DFT results

TiWS2Se2 (space group P-3m1) was studied in GFN1-xTB (tight binding) (remark: doubtful: it relaxed to a cell whose proportions differ from the given one's by over 8%), where its unit cell volume (12 atoms) equals 211.0 Å³ and its volume per atom equals 17.58 Å³.
Na2Gd3F11 (space group P1) was studied in GGA-PBE, where its conventional cell volume equals 230.4 Å³ and its number of atoms in the cell equals 16.
Within HSE, YZrSnC (space group P63mc) is found to have a unit-cell volume of 158.1 Å³ and a number of formula units Z of 2.
IrO$_2$ (space group P4$_2$/mnm, tetragonal) was studied in GGA-PBEsol, where its unit-cell volume equals 63.06 Å³ and its number of atoms in the cell equals 6.
Within WC, ferroelectric LiTaO$_3$ is found to have a unit cell volume (hexagonal axes) of 316.7 Å³, a number of atoms in the cell of 30 and a volume per atom of 10.56 Å³.
Within r²SCAN, MgSi$_2$B$_{12}$ (space group C2/m, monoclinic) is found to have a cell volume V (60 atoms) of 563.4 Å³.
YZn$_4$Ag (space group F-43m, cubic) was studied in GGA-PBEsol, where its cell volume equals 399.6 Å³, its number of atoms in the cell equals 24 and its volume per atom equals 16.65 Å³.
Within RPBE, ScInN2 (space group R-3m) is found to have a volume of the unit cell (hexagonal axes) of 149.4 Å³ and a number of formula units Z of 3.
Within MS-PBEl, Ir$_2$In$_3$ (space group P-3m1, trigonal) is found to have a volume of the conventional unit cell of 96.61 Å³, a number of atoms in the cell of 5 and a volume per atom of 19.32 Å³.
ZrTi3Si2Ge2 (space group Pm) was studied in r²SCAN, where its unit cell volume (8 atoms) equals 128.8 Å³.
KVSn$_3$O$_8$ (space group Cm, monoclinic) was studied in PBE+U, where its unit cell volume (Z = 2) equals 360.9 Å³ and its volume per atom equals 13.88 Å³.
Within GGA-PBEsol, Ba$_2$SnPbO$_6$ (space group P4/mmm, tetragonal) is found to have a conventional cell volume of 149.6 Å³ and a number of atoms in the cell of 10.